First-principles data

| Crystal | Symmetry | Functional | Remark | Result |
|---|---|---|---|---|
| Ni6Pt2PdMn3 | C2/m, monoclinic | HSE03 | another spin order may be lower | net magnetic moment 19.13 μB/formula unit |
| Nb2S5 | R-3m, rhombohedral | r2SCAN+rVV10 | the magnetic order is undecided | net magnetic moment per f.u. 0.00 Bohr magnetons |
| C38-type manganese aluminum germanide | - | LDA | - | net moment per formula unit 1.91 μB |
| neodymium oxybromide | P4/nmm, tetragonal | PBEsol | other calculations of this phase find no net moment | net moment 3.0 μB/formula unit |
| terbium oxyselenide | I4/mmm, tetragonal | LDA | another spin order may be lower | net magnetic moment 12.0 μB per formula unit |
| MnAg2Sr2O2Se2 | I4/mmm, tetragonal | PBEsol | another spin order may be lower | magnetic moment per formula unit 4.27 μB |
| CuNd2RbS4 | Cmcm, orthorhombic | PBE | 4f moments left out | magnetic moment per formula unit 0.00 μB |
| BeTc2B | Amm2, orthorhombic | PBE | - | total magnetic moment 0.00 μB/formula unit |
| Rh4RuCr | C2/m, monoclinic | r2SCAN | - | total spin moment per formula unit 1.07 μB |
| NbTi2Zr | P-3m1, trigonal | r2SCAN | - | magnetic moment 0.00 μB per formula unit |
| ZnMn2O4 | I4_1/a, tetragonal | HSEsol | not the ground state | magnetic moment 8.00 μB/formula unit |
| Al5Co2 | P6_3/mmc, hexagonal | PBEsol | - | net moment per formula unit 0.00 μB |
| PtRaSi | P2_13, cubic | r2SCAN | - | total magnetic moment per formula unit 0.00 μB |
| RhCs4O4 | C2/m, monoclinic | HISS | another spin order may be lower | net magnetic moment 3.00 μB per formula unit |
| NaPt4As2 | Cmmm | r2SCAN | - | net magnetic moment 0.00 μB/formula unit |
| body-centered cubic silver phosphate | - | r2SCAN+rVV10 | - | magnetic moment 0.00 μB/formula unit |
| TaMgN2 | R-3m, rhombohedral | r2SCAN | - | net magnetic moment 0.00 μB per formula unit |
| GaNbZr | P6_3/mmc, hexagonal | r2SCAN+rVV10 | - | net magnetic moment 0.00 μB per formula unit |
| TiO3 | R-3m | r2SCAN | doubtful; another spin order may be lower | total magnetic moment 2.0 μB/formula unit |
| CrCo7 | P4/mmm | PBEsol | doubtful; another spin order may be lower | net magnetic moment 7.61 μB/formula unit |
| AlIr3Mg2 | P6_3/mmc, hexagonal | r2SCAN | - | total spin moment per formula unit 0.00 μB |
| Dy2Ni2Sn | P4/mbm | r2SCAN | 4f moments left out | net magnetic moment per f.u. 0.00 Bohr magnetons |
| MoTa2CN2 | P3m1, trigonal | r2SCAN | - | net magnetic moment per f.u. 0.00 Bohr magnetons |
| RbMgAuS2 | Cmme | HSEsol | - | total magnetic moment 0.00 μB per formula unit |
| U2CaSrO8 | R-3m, rhombohedral | r2SCAN | - | total spin moment per formula unit 0.00 μB |
| NiRuP6 | C2/m | r2SCAN | - | total magnetic moment per formula unit 0.00 μB |
| NiAlO3 | R-3 | PBEsol | another spin order may be lower | magnetic moment per formula unit 1.0 μB |
| CoNaS2 | Pna2_1, orthorhombic | r2SCAN+rVV10 | - | magnetic moment 0.00 μB per formula unit |
| OsSrF6 | R-3, rhombohedral | r2SCAN-L | another spin order may be lower | total magnetic moment 2.0 μB per formula unit |
| Ni4AlCo3 | P2/m, monoclinic | r2SCAN | another spin order may be lower | total spin moment 7.23 μB/formula unit |
| NiZr2NbTe6 | P6322 | LDA | - | magnetic moment 0.00 μB/formula unit |
| In5PdPa | P4/mmm, tetragonal | r2SCAN | - | total spin moment per formula unit 0.00 μB |